rev-vdW-DF2 run on InPd4Y5(101) (P4/mmm, #123), 13.7 Å film finished: work function = 3.88 eV
r²SCAN run on SnPt2Gd(10-12) (P6_3/mmc, #194) finished: work function = 3.84 eV
HSE run on CuAgLa2(110) (P4/mmm, #123), 13.1 Å film finished: work function = 2.84 eV
r²SCAN run on Al6NbZr(112) (P4/mmm, #123) finished: work function = 3.95 eV
HISS run on In3Se4 (R-3m, #166), nanosheet, 2 layers (remark: doubtful) finished: work function = 5.17 eV
r²SCAN run on orthorhombic Ruddlesden–Popper Ni3La4O10(110) (Cmce, #64), terminated by half a layer of O over La, O, O, O, La, Ni, 2 O, LaO, Ni, LaO and 2 O finished: work function = 4.18 eV
r²SCAN run on Bi3CuZr5(11-20) (P6_3/mcm, #193), terminated by Bi over Zr, 2 Bi, 2 Zr and Zr4Cu2 finished: work function = 4.05 eV
r²SCAN run on CaLa4Au5, (110) film, about 10 Å thick ({110} on the underlying cubic axes), with Li for the outermost Ca finished: work function = 2.77 eV
r²SCAN run on GaBa3O5(110) (I4/mcm, #140), terminated by half a layer of O over Ba finished: work function = 3.42 eV
GGA-PBEsol run on La2Ca3(11-20) (R-3m, #166), 7.5 Å film finished: work function = 2.82 eV
r²SCAN run on V6SrO11(0001) (P6_3/mmc, #194), terminated by SrVO3 over V finished: work function = 3.15 eV
r²SCAN run on Co2GdSi2(001) (I4/mmm, #139), terminated by Si over 2 Co finished: work function = 4.72 eV
r²SCAN run on InRu5Hf4(10-17) (R-3m, #166) finished: work function = 4.07 eV
r²SCAN run on L21 SnTiRu2(110), terminated by SnTiRu2 over SnTiRu2 finished: work function = 4.36 eV
r²SCAN run on Nb2InO6(001) (P4_2/mnm, #136) finished: work function = 4.22 eV
r²SCAN run on Au4Ca3Sr3(011) (Amm2, #38), terminated by Au over Sr finished: work function = 2.70 eV
r²SCAN run on WUC2(012) (Pnma, #62) finished: work function = 2.93 eV
r²SCAN run on L12 Al3Y(111) (Pm-3m, #221) finished: work function = 4.11 eV
r²SCAN run on CuAsSe(001) (Pbcn, #60), terminated by Cu over AsSe and Se finished: work function = 5.15 eV
r²SCAN run on La21Mn8Sn7C12 (Fm-3m), (100) surface, ending in half a plane of C over 4 La finished: work function = 2.77 eV
r²SCAN run on Zn2GeAs3(13-1) (Cc, #9), terminated by Zn2Ge over 3 As finished: work function = 4.52 eV
GGA-PBEsol run on WTaO4, (100) slab, about 8 Å thick ({001} on the underlying tetragonal axes), with Ru for the outermost Ta finished: work function = 3.87 eV
DFT-LDA run on ZnPd3(110) (P4/mmm, #123) finished: work function = 5.34 eV
r²SCAN run on Hg2P3Cl(11-1) (C2/c, #15), terminated by Hg over Cl finished: work function = 5.58 eV